Computed values

r²SCAN run on Ba2InV3O11 in P2_1/c, No. 14 finished: EFG tensor eigenvalue V_zz for In = -15.3 ×10²¹ V/m², EFG asymmetry parameter η at the In site = 0.80, In quadrupolar coupling magnitude = 286 MHz, highest ν_NQR(In) = 45.0 MHz
r²SCAN run on Pt2ZrGa in P6_3/mmc, No. 194 finished: D(E_F) with spin-orbit interaction = 0.50 per eV per atom